Computed values

According to MACE-MPA-0 (machine-learned potential), akimotoite (MgO3Si) has a unit cell volume (hexagonal axes, Z = 6) of 271.3 Å³. According to r2SCAN, LuBe2CN (P3m1) has a unit cell volume of 47.40 Å³ and a number of formula units Z of 1. At the PET-OMat-S (machine-learned potential) level, CaGa7MgSr (P-4m2, tetragonal) shows a unit cell volume of 434.2 Å³ and a number of formula units Z of 2. At the r²SCAN+rVV10 level, CsFHfO2 (Pmma, orthorhombic) shows a unit cell volume of 154.9 Å³ and a number of formula units Z of 2. According to r2SCAN, AgLiRuSc3 (I4/mmm, tetragonal) has a unit cell volume (24 atoms) of 451.4 Å³. At the r2SCAN level, ordered AlAs0.75P0.25 (P-43m, cubic) shows a unit cell volume (8 atoms) of 177.9 Å³. According to LDA, Cd2Ti (P6/mmm, hexagonal) has a unit cell volume of 53.90 Å³ and a number of formula units Z of 1. At the mBEEF level, Mn2MoSi (Fm-3m, cubic) shows a unit cell volume of 184.9 Å³ and a number of atoms in the cell of 16. According to vdW-DF2, GaPd2 (Pnma, orthorhombic) has a unit cell volume of 202.4 Å³ and a number of atoms in the cell of 12. At the MACE-MPA-0 (machine-learned potential) level, α-cristobalite O2Si (P43212, tetragonal) shows a unit cell volume (12 atoms) of 186.1 Å³. According to PBEsol, AsCsKLi4P (Pmm2, orthorhombic) has a unit cell volume of 190.4 Å³ and a number of formula units Z of 1. According to r2SCAN, Cu2In6LaY (Amm2, orthorhombic) has a unit cell volume of 465.2 Å³ and a number of atoms in the cell of 20. At the HSEsol level, RbHgF2 (P-1) shows a unit cell volume (Z = 4) of 348.5 Å³. According to r2SCAN, Be2KLiP2 (C2/m, monoclinic) has a unit cell volume of 206.4 Å³ and a number of formula units Z of 2. At the PBE level, Ag2NbO6Ta (R3, rhombohedral) shows a unit cell volume (hexagonal axes) of 375.6 Å³, a number of formula units Z of 3 and a volume per atom of 12.52 Å³. According to vdW-DF-cx, NbS2 (Fmm2) has a unit cell volume of 230.4 Å³ and a number of atoms in the cell of 12.